{"formula": "Fe6RhPt5", "sg": "Immm, orthorhombic", "xc": "r2SCAN", "ρλ figure of merit along the worst transport axis [×10⁻¹⁶ Ω m²]": 10.5, "current spin polarization [%]": 42}
{"formula": "Au2AgIn", "sg": "Pmmn, orthorhombic", "xc": "r2SCAN", "ρλ figure of merit along the worst transport axis [×10⁻¹⁶ Ω m²]": 10.7}
{"formula": "Sc3AsP", "sg": "Pmmn, orthorhombic", "xc": "r2SCAN", "ρλ figure of merit along the worst transport axis [×10⁻¹⁶ Ω m²]": 43.2}
{"formula": "RhPd4Al5", "sg": "P4/mmm, tetragonal", "xc": "r2SCAN", "ρλ figure of merit along the worst transport axis [×10⁻¹⁶ Ω m²]": 11.1}
{"formula": "Ag5In6", "sg": "C2/m", "xc": "r2SCAN", "ρλ figure of merit along the worst transport axis [×10⁻¹⁶ Ω m²]": 14.9}
{"formula": "YRhBi2", "sg": "I4/mmm", "xc": "r2SCAN+rVV10", "ρλ figure of merit along the worst transport axis [×10⁻¹⁶ Ω m²]": 26.8, "current spin polarization [%]": 7}
{"formula": "Mg4Pd2In5", "sg": "P2/m, monoclinic", "xc": "r2SCAN", "ρλ figure of merit along the worst transport axis [×10⁻¹⁶ Ω m²]": 18.7}
{"formula": "RhPd2Pt2", "sg": "R-3m, rhombohedral", "xc": "r2SCAN", "ρλ figure of merit along the worst transport axis [×10⁻¹⁶ Ω m²]": 12.4, "current spin polarization [%]": -2}
{"formula": "Ti5Ni4P4", "sg": "I4/m, tetragonal", "xc": "r2SCAN", "ρλ figure of merit along the worst transport axis [×10⁻¹⁶ Ω m²]": 17.7}
{"formula": "Co3PtAl4", "sg": "P4/mmm, tetragonal", "xc": "r2SCAN", "ρλ figure of merit along the worst transport axis [×10⁻¹⁶ Ω m²]": 17.0}
{"formula": "Ba12Pt5As", "sg": "C2/m", "xc": "r2SCAN+rVV10", "ρλ figure of merit along the worst transport axis [×10⁻¹⁶ Ω m²]": 70.3}
{"formula": "Ba6Se3SBr2", "sg": "C2/m, monoclinic", "xc": "r2SCAN+rVV10", "ρλ figure of merit along the worst transport axis [×10⁻¹⁶ Ω m²]": 36.7}
{"formula": "HfPt5As", "sg": "P4/mmm, tetragonal", "xc": "r2SCAN", "ρλ figure of merit along the worst transport axis [×10⁻¹⁶ Ω m²]": 34.6}
{"formula": "ZrCoB4", "sg": "Pbam, orthorhombic", "xc": "r2SCAN", "ρλ figure of merit along the worst transport axis [×10⁻¹⁶ Ω m²]": 32.0}
{"formula": "Hf4AuC2N", "sg": "R-3m", "xc": "r2SCAN", "ρλ figure of merit along the worst transport axis [×10⁻¹⁶ Ω m²]": 33.4}
{"formula": "CoFeS4", "sg": "P2/m, monoclinic", "xc": "r2SCAN", "ρλ figure of merit along the worst transport axis [×10⁻¹⁶ Ω m²]": 49.6, "current spin polarization [%]": 100}
{"formula": "Sc4Ga5Si2", "sg": "P2/m, monoclinic", "xc": "r2SCAN", "ρλ figure of merit along the worst transport axis [×10⁻¹⁶ Ω m²]": 20.0}
{"formula": "La3Al2Sn4", "sg": "C2/m", "xc": "r2SCAN", "ρλ figure of merit along the worst transport axis [×10⁻¹⁶ Ω m²]": 28.8}
{"formula": "Hf2Rh3Al", "sg": "P-3m1, trigonal", "xc": "r2SCAN", "ρλ figure of merit along the worst transport axis [×10⁻¹⁶ Ω m²]": 26.0}
{"formula": "Pd3Ga2Al8", "sg": "Cmmm, orthorhombic", "xc": "r2SCAN", "ρλ figure of merit along the worst transport axis [×10⁻¹⁶ Ω m²]": 29.6}
{"formula": "Ca3Pt8Ag", "sg": "R3m, rhombohedral", "xc": "r2SCAN", "ρλ figure of merit along the worst transport axis [×10⁻¹⁶ Ω m²]": 14.0}
{"formula": "YPt4Al", "sg": "Cmmm, orthorhombic", "xc": "r2SCAN", "ρλ figure of merit along the worst transport axis [×10⁻¹⁶ Ω m²]": 21.5}
{"formula": "TiCuSn2", "sg": "P4/nmm, tetragonal", "xc": "r2SCAN", "ρλ figure of merit along the worst transport axis [×10⁻¹⁶ Ω m²]": 19.1}
{"formula": "Pt9Cu2Au", "sg": "P4/mmm, tetragonal", "xc": "r2SCAN", "ρλ figure of merit along the worst transport axis [×10⁻¹⁶ Ω m²]": 9.00}
{"formula": "Ti2NbIn2", "sg": "C2/m, monoclinic", "xc": "r2SCAN", "ρλ figure of merit along the worst transport axis [×10⁻¹⁶ Ω m²]": 31.0}
{"formula": "NiIrVS4", "sg": "Imma, orthorhombic", "xc": "r2SCAN", "ρλ figure of merit along the worst transport axis [×10⁻¹⁶ Ω m²]": 30.7, "current spin polarization [%]": 28}
{"formula": "Co3Ga", "sg": "I4/mmm, tetragonal", "xc": "r2SCAN", "ρλ figure of merit along the worst transport axis [×10⁻¹⁶ Ω m²]": 10.1, "current spin polarization [%]": 80}
{"formula": "Ti3NiPt2", "sg": "Cmmm, orthorhombic", "xc": "r2SCAN", "ρλ figure of merit along the worst transport axis [×10⁻¹⁶ Ω m²]": 12.9}
{"formula": "Mg5Pd3Ag", "sg": "P63/mcm", "xc": "r2SCAN", "ρλ figure of merit along the worst transport axis [×10⁻¹⁶ Ω m²]": 11.7}
{"formula": "SrNi2Ga2", "sg": "I4/mmm, tetragonal", "xc": "r2SCAN", "ρλ figure of merit along the worst transport axis [×10⁻¹⁶ Ω m²]": 15.2}
{"formula": "SrInSn2", "sg": "P4/mmm, tetragonal", "xc": "r2SCAN", "ρλ figure of merit along the worst transport axis [×10⁻¹⁶ Ω m²]": 33.6}
{"formula": "Sc4IrPd2Ag", "sg": "R-3m, rhombohedral", "xc": "r2SCAN", "ρλ figure of merit along the worst transport axis [×10⁻¹⁶ Ω m²]": 13.5}